First-principles data

Crystal, Symmetry, System, Functional, Remark, Result
IrAs1.5P1.5, Im-3, random alloy, r2SCAN, -, mixing enthalpy ΔH_mix 32.2 meV/atom; regular-solution interaction parameter 0.171 eV per shared site; density 8.21 g/cm3; relative volume deviation from Vegard's law 0.1 %
GaxB1−xN (x = 0.923), "F-43m, no. 216", random solid solution, r2SCAN, -, mixing enthalpy ΔH_mix 67.6 meV/atom; regular-solution interaction parameter 1.904 eV per shared site; density 6.05 g/cm3; relative volume deviation from Vegard's law 0.1 %
VxTa1−xB (x = 0.5), "Cmcm, no. 63", random solid solution, r2SCAN, -, mixing enthalpy ΔH_mix 51.1 meV/atom; regular-solution interaction parameter 0.409 eV per shared site; density 10.32 g/cm3; relative volume deviation from Vegard's law 1.4 %
InxAl1−xSb (x = 0.244), "F-43m, no. 216", random solid solution, r2SCAN+rVV10, -, mixing enthalpy ΔH_mix 4.6 meV/atom; regular-solution interaction parameter 0.050 eV per shared site; density 4.65 g/cm3; relative volume deviation from Vegard's law -0.3 %
Nb2Al0.75Ga0.25C, "P63/mmc, no. 194", random solid solution, r2SCAN, -, mixing enthalpy ΔH_mix 2.5 meV/atom; regular-solution interaction parameter 0.053 eV per shared site; density 6.73 g/cm3; relative volume deviation from Vegard's law 0.0 %
GdxSc1−xAlO3 (x = 0.5), "Pnma, no. 62", random solid solution, r2SCAN, -, mixing enthalpy ΔH_mix 32.6 meV/atom; regular-solution interaction parameter 0.651 eV per shared site; net spin magnetic moment per atom 0.00 μB per atom; density 5.91 g/cm3; relative volume deviation from Vegard's law 0.8 %
LaxBi1−xVO4 (x = 0.875), "I41/amd, no. 141", random solid solution, r2SCAN, -, mixing enthalpy ΔH_mix 1.5 meV/atom; regular-solution interaction parameter 0.080 eV per shared site; density 4.81 g/cm3; relative volume deviation from Vegard's law 0.0 %
SrNbxGe1−xO3 (x = 0.5), "Pm-3m, no. 221", random solid solution, r2SCAN, -, mixing enthalpy ΔH_mix 15.1 meV/atom; regular-solution interaction parameter 0.303 eV per shared site; net spin magnetic moment per atom 0.07 μB per atom; density 5.88 g/cm3; relative volume deviation from Vegard's law 2.4 %
Sn(O1−xSx)2 (x = 0.25), "P42/mnm, no. 136", random solid solution, r2SCAN, "The cell didn't keep the structure that is given, since its atoms moved up to 1.2 Å from their sites, so its values are those of a distorted form", mixing enthalpy ΔH_mix 182.1 meV/atom; regular-solution interaction parameter 1.457 eV per shared site; density 5.99 g/cm3; relative volume deviation from Vegard's law 1.4 %